| Crystal | Symmetry | Method | Result | expt. |
|---|---|---|---|---|
| trigonal Ra3CaU2O9 | P-3m1 | r2SCAN+U | energy above the convex hull 0.0 meV/atom; density ρ 8.58 g/cm^3 | - |
| orthorhombic (NH4)2PO3F | Pna21 | r2SCAN+rVV10 | energy above the convex hull 0.0 meV/atom; E_coh per atom 3.94 eV atom⁻¹; density ρ 1.69 g/cm^3 | - |
| monoclinic C10H6N2O4 | C2/c | r2SCAN+rVV10 | energy above the convex hull 398 meV/atom; E_coh per atom 5.27 eV atom⁻¹; density ρ 1.67 g/cm^3 | - |
| tetragonal RbSrBrCl2 | P4/mbm | r2SCAN+rVV10 | energy above the convex hull 55 meV/atom; E_coh per atom 3.88 eV atom⁻¹; density ρ 3.11 g/cm^3 | - |
| PaU2O8 | Pmma | r²SCAN | energy above the convex hull 0.0 meV/atom; E_coh per atom 7.17 eV atom⁻¹; density ρ 8.13 g/cm^3; formation enthalpy with spin-orbit coupling -3.580 eV atom⁻¹ | - |
| orthorhombic BaSnF4 (barium tetrafluorostannate) | Amm2 | r²SCAN | energy above the convex hull 79 meV/atom; E_coh per atom 4.73 eV atom⁻¹; density ρ 4.81 g/cm^3; formation enthalpy with spin-orbit coupling -3.253 eV atom⁻¹ | BaSnF4 (tetragonal, P4/nmm): density = 5.15 g/cm³ (X-ray density) |
| orthorhombic AgRhF4 | Cmmm | r²SCAN | energy above the convex hull 54 meV/atom; E_coh per atom 3.53 eV atom⁻¹; density ρ 5.39 g/cm^3 | - |
| Bi14Mo5O36 | C2 | r²SCAN | energy above the convex hull 1 meV/atom; E_coh per atom 4.62 eV atom⁻¹; density ρ 7.92 g/cm^3; formation enthalpy with spin-orbit coupling -1.544 eV atom⁻¹ | - |
| orthorhombic CsNiFeF6 | Imma | r2SCAN+U | energy above the convex hull 0.0 meV/atom; density ρ 4.30 g/cm^3 | - |
| trigonal RbNaHfF6 | P-31c | r²SCAN | energy above the convex hull 28 meV/atom; E_coh per atom 5.15 eV atom⁻¹; density ρ 3.90 g/cm^3; formation enthalpy with spin-orbit coupling -3.654 eV atom⁻¹ | - |
| monoclinic Cu3Sn(PO4)4 | Pm | r²SCAN | energy above the convex hull 80 meV/atom; E_coh per atom 4.84 eV atom⁻¹; density ρ 3.84 g/cm^3; formation enthalpy with spin-orbit coupling -1.756 eV atom⁻¹ | - |
| LiMgAs | F-43m | r²SCAN | energy above the convex hull 0.0 meV/atom; E_coh per atom 2.95 eV atom⁻¹; density ρ 3.01 g/cm^3 | - |
| KMn(SO4)2 | C2/m | r2SCAN+U | energy above the convex hull 0.0 meV/atom; density ρ 2.83 g/cm^3 | - |
| monoclinic Ra2EuBiO6 | C2/m | r²SCAN | energy above the convex hull 0.0 meV/atom; E_coh per atom 4.86 eV atom⁻¹; density ρ 8.98 g/cm^3; formation enthalpy with spin-orbit coupling -2.379 eV atom⁻¹ | - |
| monoclinic Zn3SnF8 | Cm | r²SCAN | energy above the convex hull 102 meV/atom; E_coh per atom 3.67 eV atom⁻¹; density ρ 4.16 g/cm^3; formation enthalpy with spin-orbit coupling -2.440 eV atom⁻¹ | - |
| monoclinic BaBiBSe4 | C2/m | r2SCAN+rVV10 | energy above the convex hull 29 meV/atom; E_coh per atom 4.05 eV atom⁻¹; density ρ 5.70 g/cm^3; formation enthalpy with spin-orbit coupling -0.892 eV atom⁻¹ | - |
| rhombohedral MgMn4O8 | R-3m | r2SCAN+U | energy above the convex hull 78 meV/atom; density ρ 4.24 g/cm^3 | - |
| tetragonal CsNaU2O7 | P4/mmm | r²SCAN | energy above the convex hull 56 meV/atom; E_coh per atom 5.94 eV atom⁻¹; density ρ 6.30 g/cm^3; formation enthalpy with spin-orbit coupling -3.017 eV atom⁻¹ | - |
| Na2LiAlP2 | Cmce | r²SCAN | energy above the convex hull 0.0 meV/atom; E_coh per atom 3.13 eV atom⁻¹; density ρ 2.09 g/cm^3 | - |
| monoclinic K2Ni3F8 | C2/m | r2SCAN+U | energy above the convex hull 59 meV/atom; density ρ 3.50 g/cm^3 | - |
| Tl2Y2US6 | C2/m | r2SCAN+rVV10 | energy above the convex hull 31 meV/atom; E_coh per atom 5.16 eV atom⁻¹; density ρ 5.46 g/cm^3; formation enthalpy with spin-orbit coupling -1.694 eV atom⁻¹ | - |
| monoclinic K3YSb2Se6 | C2/m | r2SCAN+rVV10 | energy above the convex hull 15 meV/atom; E_coh per atom 3.62 eV atom⁻¹; density ρ 4.44 g/cm^3; formation enthalpy with spin-orbit coupling -1.209 eV atom⁻¹ | - |
| monoclinic C4H6ClCuN10 | P2/c | r2SCAN+rVV10 | energy above the convex hull 385 meV/atom; E_coh per atom 4.34 eV atom⁻¹; density ρ 1.98 g/cm^3 | - |
| orthorhombic Li2H2Te | Immm | r²SCAN | energy above the convex hull 74 meV/atom; E_coh per atom 2.66 eV atom⁻¹; density ρ 3.13 g/cm^3; formation enthalpy with spin-orbit coupling -0.639 eV atom⁻¹ | - |
| triclinic C17H16O4 | P1 | r2SCAN+rVV10 | energy above the convex hull 229 meV/atom; E_coh per atom 5.05 eV atom⁻¹; density ρ 1.47 g/cm^3 | - |
| orthorhombic FrGeH3 | Pmn21 | r2SCAN+rVV10 | energy above the convex hull 0.0 meV/atom; density ρ 4.97 g/cm^3; formation enthalpy with spin-orbit coupling -0.193 eV atom⁻¹ | - |
| rhombohedral AlNpO3 | R-3c | r2SCAN+U | energy above the convex hull 0.0 meV/atom; density ρ 9.74 g/cm^3 | - |
| monoclinic SrPb(OH)2Br2 | Cm | r²SCAN | energy above the convex hull 0.0 meV/atom; E_coh per atom 3.90 eV atom⁻¹; density ρ 5.19 g/cm^3; formation enthalpy with spin-orbit coupling -1.657 eV atom⁻¹ | - |
| orthorhombic LiB6O9F | Pna21 | r²SCAN | energy above the convex hull 0.0 meV/atom; E_coh per atom 6.46 eV atom⁻¹; density ρ 2.21 g/cm^3 | - |
| hexagonal Na2Se2 (sodium diselenide) | P63/mmc | r2SCAN+rVV10 | energy above the convex hull 0.0 meV/atom; E_coh per atom 2.90 eV atom⁻¹; density ρ 3.43 g/cm^3 | density = 3.35 g/cm³ (Li2O2 type) |
| monoclinic SrPuO2Br | P21/m | r2SCAN+U | energy above the convex hull 46 meV/atom; density ρ 6.39 g/cm^3 | - |
| orthorhombic AgCrTiS4 | I212121 | r²SCAN | energy above the convex hull 4 meV/atom; E_coh per atom 4.33 eV atom⁻¹; density ρ 4.14 g/cm^3 | - |